Calculated properties

compound & symmetry & functional & result \\
\hline
barium manganese arsenide & I4/mmm & revTPSS & unit cell volume 218.3 Å³; number of formula units Z 2 \\
B8 magnesium telluride & - & BLYP & unit cell volume (Z = 2) 113.8 Å³ \\
La5PTe4 & I4/mmm & r2SCAN & unit cell volume (20 atoms) 659.4 Å³ \\
SbGaAl2N4 & P3m1 & PBE & unit cell volume (8 atoms) 102.1 Å³ \\
AlInSe3 & C2/m & SevenNet-l3i5+D3(BJ) (machine-learned potential) & unit cell volume (Z = 4) 513.6 Å³ \\
Br8CuK3Na3 & C2/m & r²SCAN+rVV10 & unit cell volume 919.2 Å³; number of atoms in the cell 30 \\
As3CdO6Tl & R3 & HSE03 & unit cell volume (hexagonal axes, Z = 3) 667.4 Å³; volume per atom 20.23 Å³ \\
Ru4Si3Zr & P4/mmm & r²SCAN+rVV10 & unit cell volume 107.4 Å³; number of formula units Z 1 \\
Cr3Si-type HgTi3 & - & PBEsol & unit cell volume 134.7 Å³; number of formula units Z 2; volume per atom 16.83 Å³ \\
MoSi6W2 & C2/m & MACE-MPA-0 (machine-learned potential) & unit cell volume 243.4 Å³; number of formula units Z 2; volume per atom 13.52 Å³ \\
Ho5NiPb3 & P63/mcm & PBE & unit cell volume 480.6 Å³; number of formula units Z 2 \\
CaCuGe2Pd & I-4m2 & r2SCAN & unit cell volume 180.8 Å³; number of atoms in the cell 10 \\